Computed values

When monoclinic potassium hexachlorotungstate(IV) in C2/m, #12 is calculated with r²SCAN+U+rVV10, the electron density of states mass is 4.2 m_e, the effective density of conduction states at 300 K is 2.1e+20 per cm³, the distance to the next conduction band of its spin is 0.94 eV, the hole mass is 3.7 m_e, the hole density of states mass is 3.4 m_e and the effective density of valence states at 300 K is 1.6e+20 per cm³. We ran r²SCAN on hexagonal Hf$_{4}$GeC$_{2}$Bi in P-6m2, #187 and found that its nearest neighbours (Hf–C) is 2.28 Å, its nearest neighbours (Hf–Ge) is 2.85 Å and its nearest neighbours (Hf–Bi) is 3.10 Å. When a chlorine-for-oxygen substitution in hexagonal Zr$_{6}$SrO$_{2}$F$_{22}$ in P6$_{3}$mc, #186 (Wyckoff position 2b at (1/3, 2/3, 0.35)) is calculated with r²SCAN with HSE06 band edges (remark: The perfect crystal gains by a distortion that a defect or a carrier set off in another calculation, so it is probably unstable at 0 K, and these numbers are for the undistorted form), the zero phonon line (hole capture at charge 0) is 5.49 eV, the relaxation energy (hole capture at charge 0) is 1.49 eV, the mean phonon energy (hole capture at charge 0) is 55 meV, the lower bound on the Huang Rhys factor (hole capture at charge 0) is 26.9, the classical barrier to nonradiative capture (hole capture at charge 0) is 2.69 eV and the emission peak if radiative (hole capture at charge 0) is 4.00 eV. When Sr6RhAu in C2/m is calculated with r²SCAN+rVV10, the nearest neighbours (Sr–Rh) is 2.93 Å and the nearest neighbours (Sr–Au) is 3.09 Å.